r²SCAN gives NbCrGaC (P63mc) a volume of the conventional unit cell (8 atoms) of 101.9 Å³. HSEsol predicts that EuZnGeS4 (Fddd) has a volume of the conventional unit cell of 5031 Å³ and a number of formula units Z of 32. MS0 gives MoWPt4Si6 (Pm) a volume of the conventional unit cell of 174.0 Å³, a number of formula units Z of 1 and a volume per atom of 14.50 Å³. PET-OMAD-S (machine-learned potential) predicts that Sn (P63/mmc) has a volume of the conventional unit cell of 278.3 Å³, a number of atoms in the cell of 8 and a volume per atom of 34.79 Å³. PET-OMat-S+D3(BJ) (machine-learned potential) predicts that TaNbAs2O10 (Pm) has a volume of the conventional unit cell (14 atoms) of 163.7 Å³. r²SCAN gives RbK2TeH (P4/mmm) a volume of the conventional unit cell of 160.9 Å³ and a number of atoms in the cell of 5. r²SCAN predicts that TaO(PO4) (Imm2) has a volume of the conventional unit cell (Z = 2) of 164.5 Å³. r²SCAN gives Pd3US4 (Pm-3n) a volume of the conventional unit cell (16 atoms) of 298.9 Å³. PBEsol gives Ti3Zn2N (P4132) a volume of the conventional unit cell (24 atoms) of 308.9 Å³. r²SCAN gives HfReB4 (Cmmm) a volume of the conventional unit cell of 230.4 Å³, a number of atoms in the cell of 24 and a volume per atom of 9.600 Å³. SevenNet-l3i5 (machine-learned potential) predicts that CaBi2NbO6 (R3) has a volume of the conventional unit cell (hexagonal axes, Z = 3) of 451.9 Å³. HSE06 predicts that CoTe5 (P2/m) (remark: doubtful: it relaxed to a cell whose proportions differ from the given one's by over 8%) has a volume of the conventional unit cell of 183.0 Å³, a number of formula units Z of 1 and a volume per atom of 30.49 Å³. PBEsol gives In2AlAs3 (I-4m2) a volume of the conventional unit cell (12 atoms) of 315.7 Å³. HISS predicts that Ti3C2Ta (P63/mmc) has a volume of the conventional unit cell of 153.1 Å³ and a number of atoms in the cell of 12. r2SCAN+rVV10 gives Bi3GaO6 (R3) a volume of the conventional unit cell (hexagonal axes, 30 atoms) of 429.0 Å³. rev-vdW-DF2 gives HfZrMoSe6 (R3) a volume of the conventional unit cell (hexagonal axes) of 623.5 Å³ and a number of atoms in the cell of 27. PBE gives InLiSe (P4/mmm) a volume of the conventional unit cell of 78.09 Å³ and a number of formula units Z of 1. SevenNet-0 (machine-learned potential) predicts that zinc-blende CdSe (F-43m) has a volume of the conventional unit cell (Z = 4) of 239.7 Å³. PBEsol gives LaBiO4 (I41/a) a volume of the conventional unit cell (24 atoms) of 352.1 Å³. vdW-DF-C09 predicts that Sc2GeSb2Te7 (P-3m1) has a volume of the conventional unit cell of 364.8 Å³, a number of atoms in the cell of 12 and a volume per atom of 30.40 Å³. r2SCAN+D3(BJ) predicts that GeSn2S5Se (P3m1) has a volume of the conventional unit cell of 202.2 Å³, a number of formula units Z of 1 and a volume per atom of 22.46 Å³. r²SCAN gives ScNiSn2 (Cmcm) a volume of the conventional unit cell of 311.8 Å³ and a number of formula units Z of 4. PBEsol gives orthorhombic Cs2SO4 a volume of the conventional unit cell (Z = 4) of 555.2 Å³. rVV10 gives ZrTiSnS6 (Cm) a volume of the conventional unit cell of 404.2 Å³, a number of formula units Z of 2 and a volume per atom of 22.46 Å³. r²SCAN predicts that CrRuPt4 (Amm2) (remark: doubtful) has a volume of the conventional unit cell of 178.9 Å³ and a number of atoms in the cell of 12. rigid-ion Morse (force field) predicts that rock-salt SrO (Fm-3m) has a volume of the conventional unit cell (8 atoms) of 136.2 Å³. PET-MAD-S 1.6 (machine-learned potential) gives NbMoN2 (P-3m1) a volume of the conventional unit cell of 41.68 Å³, a number of formula units Z of 1 and a volume per atom of 10.42 Å³. PBE+U gives Ni5TlF12 (Cmmm) a volume of the conventional unit cell (36 atoms) of 455.4 Å³. LDA predicts that LaCuGe (P-6m2) has a volume of the conventional unit cell of 62.02 Å³ and a number of formula units Z of 1. r²SCAN gives PbNbO3 (Pm-3m) a volume of the conventional unit cell (Z = 1) of 66.85 Å³ and a volume per atom of 13.37 Å³. vdW-DF-cx predicts that RbTlPdI4 (Pmmm) has a volume of the conventional unit cell of 290.0 Å³ and a number of atoms in the cell of 7. HISS predicts that Sc3Co2Zn (P4/mmm) (remark: doubtful) has a volume of the conventional unit cell of 104.9 Å³, a number of formula units Z of 1 and a volume per atom of 17.48 Å³.